Computed values

With MACE-MPA-0+D3(BJ) (machine-learned potential), we obtain for rhombohedral Ge1 P2 Sn1 (R3m) a unit cell volume (hexagonal axes) of 301.2 Å³ and a number of formula units Z of 3.
With rVV10, we obtain for scheelite ZrGeO₄ a unit cell volume (Z = 4) of 262.1 Å³.
With r²SCAN, we obtain for AuSb2As (Cm) a unit cell volume (8 atoms) of 192.6 Å³.
With GGA-PBEsol, we obtain for orthorhombic Mo3 Re1 Sn4 W4 (Amm2) a unit cell volume (24 atoms) of 438.4 Å³ and a volume per atom of 18.27 Å³.
Calculations on orthorhombic Pd2 Pt1 (Cmcm) with PET-OMat-S (machine-learned potential) yield a unit cell volume of 184.1 Å³, a number of atoms in the cell of 12 and a volume per atom of 15.34 Å³.
With PBE+D3, we obtain for cubic As1 Li3 (Fm-3m) a unit cell volume of 215.5 Å³ and a number of atoms in the cell of 16.
Calculations on orthorhombic C4 Ti1 V3 (Pmm2) with GGA-PBEsol yield a unit cell volume (8 atoms) of 92.09 Å³ and a volume per atom of 11.51 Å³.
Calculations on trigonal Bi1 Ga2 N3 (P3m1) with PET-OMat-S (machine-learned potential) yield a unit cell volume (Z = 1) of 87.30 Å³.
With r²SCAN, we obtain for cubic Ga4 Ni4 Sr3 (I-43m) a unit cell volume of 426.1 Å³ and a number of atoms in the cell of 22.
With GGA-PBE, we obtain for brookite TiO₂ (Pbca) a unit cell volume (Z = 8) of 264.1 Å³.
Calculations on tetragonal H1 I2 K1 (I4/mcm) with GGA-PBEsol yield a unit cell volume of 537.6 Å³, a number of formula units Z of 4 and a volume per atom of 33.60 Å³.
Calculations on trigonal Mg1 Nb2 O9 Pb3 (P-3m1) with r2SCAN+rVV10 yield a unit cell volume (15 atoms) of 194.3 Å³.